C2/m Ni3Sn4(100) on Pmmn RuB2(110) by r2SCAN+rVV10 → interface separation energy 3.50 J/m^2, minimum interfacial distance 1.98 Å, contact potential difference Φ(Ni$_3$Sn$_4$) − Φ(RuB$_2$) -1.14 eV
Au$_5$MgZn$_2$ (space group Fmm2, No. 42) by r2SCAN → mean net atomic charge of Mg from Bader analysis 1.64 e, mean net atomic charge of Au from Bader analysis -0.55 e, mean net atomic charge of Zn from Bader analysis 0.55 e
TiIr$_3$ (110) [Pm$\bar{3}$m]/HgCdTe$_2$ (100) [P$\bar{4}$m2] [zincblende (110)] interface by r2SCAN+rVV10 → minimum interfacial distance 2.65 Å, dipole-induced potential shift at the interface 0.31 eV
La3Y2Al3O12 (space group Ia-3d) by r2SCAN → rigidity modulus 70 GPa, E 181 GPa
ordered RhGe$_{0.75}$Si$_{0.25}$ (space group Pm, No. 6) by r2SCAN → C$_{46}$ 1.7 GPa
O$_8$Sr$_6$Ti (space group Fm$\bar{3}$m, No. 225), N-on-O substitution ($\mathrm{N_{O}}$), site 24e at 0.2 0 0, in the growth that favours it most by r2SCAN with HSE06 band edges (remark: further charges may be stable) → formation energy (E$_F$ = E$_g$/2) 1.55 eV
yellow-phase I$_3$RbSn by r2SCAN+rVV10 → bulk modulus 16 GPa
ordered Ga$_{0.25}$Al$_{1.75}$O$_3$ (space group R$\bar{3}$, No. 148) by r2SCAN → dimensionless Fröhlich coupling strength for electrons 1.67, electron polaron binding energy E$_p$ 174 meV, polaron mass for electrons 0.59 mₑ, effective LO phonon energy ħω_LO 102 meV
Ta2S3 (space group P6322) by r2SCAN → slope of E$_g$ versus pressure -3.4 meV/GPa, calculated bandgap volume deformation potential α$_V$ 0.40 eV, calculated direct-gap volume deformation potential a$_V$ 3.20 eV, normalized volume derivative of the magnetic moment, (V/M)(dM/dV) 0.75, bulk modulus 116 GPa
Sr2BiGaO6 (space group P21/c) by r2SCAN → magnitude of C$_Q$(Bi) 23.2 MHz, highest zero-field quadrupole resonance frequency of the Bi nuclei 3.86 MHz, electric field gradient (EFG) V$_{zz}$ at gallium nuclei 0.35 ×10²¹ V/m², (V$_{xx}$ − V$_{yy}$)/V$_{zz}$ at the Ga site 0.24, magnitude of C$_Q$(Ga) 1.43 MHz, highest zero-field quadrupole resonance frequency of the Ga nuclei 0.723 MHz
Si$_2$Ta (space group P3$_1$12, No. 151), vanadium-on-Si substitution, 1 in 18 by OFR2 (remark: doubtful: it includes the strain energy of another functional's geometry) → substitutional energy 1.2 eV
Nb$_7$O$_9$Sr (space group P4/mmm, No. 123) by r2SCAN → calculated band gap 0.0 eV
ZnSb2O4 (space group P42/mbc), Zn vacancy by HSE06 (remark: further charges may be stable) → ε(2-/2+) − E$_v$ 0.98 eV, E$_c$ − ε(2-/2+) 2.64 eV
CuHg2InS4 (space group I-42m), (001) surface, slab: large by the study of adsorption in HSE06+D4 (starting from r2SCAN's structures) → adsorption energy ΔE_H calculated with HSE06+D4 1.16 eV
LaN$_6$NbTa$_2$ (space group P2$_1$/c, No. 14) by r2SCAN → net magnetization 0.0 μ_B/atom
La$_3$PuS$_8$Tl$_4$ (space group R$\bar{3}$m, No. 166) by r2SCAN+rVV10 → net magnetization 0.0 μ_B/atom
Al$_2$S$_4$Zn (space group Fd$\bar{3}$m, No. 227), antisite S on the Zn sublattice ($\mathrm{S_{Zn}}$) by HSE06 → ε(2-/-) − E$_v$ 2.44 eV, E$_c$ − ε(2-/-) 0.99 eV
Ru$_7$Si$_6$Zr$_4$ (space group Im$\bar{3}$m, No. 229) by r2SCAN → interband ε$_2$ at 3 eV 22, interband ε$_2$ at 5 eV 13
GeNi$_2$Y$_6$ (space group Immm, No. 71) by r2SCAN → Y 4d orbital occupancy per atom 2.1, DOS-weighted average of E − E$_F$ over occupied Y 4d states -1.64 eV, Ni 3d orbital occupancy per atom 8.9, DOS-weighted average of E − E$_F$ over occupied Ni 3d states -2.10 eV, Ge 4s orbital occupancy per atom 1.4, DOS-weighted average of E − E$_F$ over occupied Ge 4s states -8.56 eV
Cd(CH$_4$N$_2$S)$_2$(SCN)$_2$·2H$_2$O (space group P$\bar{1}$, No. 2), holes by r2SCAN+SOC (remark: The holes are so heavy that they may hop rather than move in bands, which the calculation assumes) → Seebeck coefficient at 600 K and a carrier concentration of 1e+18 cm⁻³ 733 uV/K, Seebeck coefficient at 600 K and a carrier concentration of 1e+19 cm⁻³ 534 uV/K, Seebeck coefficient at 600 K and a carrier concentration of 1e+20 cm⁻³ 335 uV/K, Seebeck coefficient at 600 K and a carrier concentration of 1e+21 cm⁻³ 129 uV/K
B$_7$N$_4$P$_3$ (space group I$\bar{4}$m2, No. 119) by HSE06 → calculated band gap 1.6 eV
Ca$_2$Ge$_6$Sr (space group P6/mmm, No. 191) by r2SCAN → reflectance dip wavelength 650 nm, reflectance at the dip 48 %
Ta$_8$W (space group I4/mmm, No. 139) by r2SCAN → density of states at the Fermi energy including spin-orbit interaction 1.12 per eV per atom, cohesive energy per atom with spin-orbit coupling (SOC) 7.54 eV per atom
amorphous Zn$_{31}$Zr$_{9.7}$In$_{3.5}$O$_{55.8}$ by r2SCAN+rVV10 (remark: a learned potential made the glass) → harmonic phonon specific heat at 500 K 0.541 kJ/(kg K), harmonic phonon specific heat at 600 K 0.555 kJ/(kg K)